DFT results

| Crystal | Space group | Functional | Result |
|---|---|---|---|
| NaLi4Sc6Cr3O6(CO3)10 | P-3 | r2SCAN | cell volume V 618.0 Å³; number of formula units Z 1; volume per atom 10.30 Å³ |
| InAs | I-4m2 | PBE | cell volume V (Z = 2) 93.64 Å³; volume per atom 23.41 Å³ |
| PdMoS4 | Imma, No. 74 | r2SCAN+rVV10 | cell volume V 466.5 Å³; number of formula units Z 4 |
| MoSn3S8 | R-3m, No. 166 | PW91 | cell volume V (hexagonal axes, 36 atoms) 879.3 Å³ |
| ZrTe2 | P-3m1 | r2SCAN | cell volume V (Z = 1) 97.35 Å³ |
| FeCo3Mn4 | Im-3m, No. 229 | MEAM (force field) | cell volume V 183.8 Å³; number of formula units Z 2 |
| Ti3Pd2PtGe2Si | Amm2 | PBEsol | cell volume V 269.6 Å³; number of formula units Z 2; volume per atom 14.98 Å³ |
| InBF4 | P-43m | r2SCAN+rVV10 | cell volume V 99.48 Å³; number of atoms in the cell 6 |
| Pt3Ni4Ge4 | P3m1, No. 156 | MACE-MPA-0 (machine-learned potential) | cell volume V 159.0 Å³; number of atoms in the cell 11 |
| CrCo5 | Cmmm, No. 65 | MACE-MPA-0 (machine-learned potential) | cell volume V (Z = 2) 130.1 Å³ |
| Ba2Cu3Ag | Cm, No. 8 | HSEsol | cell volume V (Z = 2) 308.3 Å³ |
| Na2MgZnSb2 | P-4m2, No. 115 | PBEsol | cell volume V 156.1 Å³; number of atoms in the cell 6 |
| Cu6Si2O7 | P2/c, No. 13 | r2SCAN | cell volume V (Z = 2) 343.4 Å³ |
| Sb4SeS3I4 | Pm | PBE+D3(BJ) | cell volume V 351.7 Å³; number of formula units Z 1; volume per atom 29.31 Å³ |
| spinel NiFe2S4 | - | PET-OMat-S (machine-learned potential) | cell volume V 832.5 Å³; number of formula units Z 8; volume per atom 14.87 Å³ |
| Ag2HgGeS4 | I-42m | PET-OMat-S (machine-learned potential) | cell volume V (Z = 2) 380.8 Å³ |
| Zn2Ge2P3Sb | C2 | PBEsol | cell volume V 344.6 Å³; number of formula units Z 2; volume per atom 21.53 Å³ |
| BaAl2ZrO6 | R32, No. 155 | PBEsol | cell volume V (hexagonal axes, Z = 3) 322.3 Å³ |
| Cd3BiI3 | Pm, No. 6 | PET-OMat-S (machine-learned potential) | cell volume V (Z = 1) 318.8 Å³ |
| Heusler MnCo2Sb | Fm-3m, No. 225 | PBE | cell volume V 217.9 Å³; number of formula units Z 4; volume per atom 13.62 Å³ |
| YBiSc2(BO3)4 | R-3, No. 148 | r2SCAN | cell volume V (hexagonal axes, 60 atoms) 669.6 Å³; volume per atom 11.16 Å³ |
| Mg2LuAg | F-43m, No. 216 | rev-vdW-DF2 | cell volume V 345.2 Å³; number of atoms in the cell 16 |
| LiPb4GdTh6Cl36 | P3, No. 143 | r2SCAN+rVV10 | cell volume V 1447 Å³; number of atoms in the cell 48; volume per atom 30.14 Å³ |
| CoAu3Cu2Sn6 | P-3m1 | PBEsol | cell volume V (12 atoms) 239.5 Å³ |
| TaW2Ti4Mo2 | C2/m, No. 12 | EAM (force field) | cell volume V (Z = 2) 302.2 Å³ |
| Ti6HfAl | P-6m2 | PBEsol | cell volume V (Z = 1) 137.4 Å³; volume per atom 17.18 Å³ |
| Cu3Al2CrO6 | C2/m, No. 12 | r2SCAN+U | cell volume V (48 atoms) 492.5 Å³ |
| CaLaCuTe3 | P21/m, No. 11 | PBEsol | cell volume V (12 atoms) 364.2 Å³ |
| PbBiAuF8 | I-4, No. 82 | r2SCAN | cell volume V (22 atoms) 446.8 Å³ |
| Na2SnCl4 | Cmmm | r2SCAN+rVV10 | cell volume V (Z = 2) 361.9 Å³ |
| alpha-V2O5 | Pmmn | r2SCAN+D3(BJ) | cell volume V (14 atoms) 174.2 Å³; volume per atom 12.44 Å³ |
| LuBiGa2O6 | P-3m1, No. 164 | SevenNet-l3i5 (machine-learned potential) | cell volume V (Z = 1) 129.8 Å³ |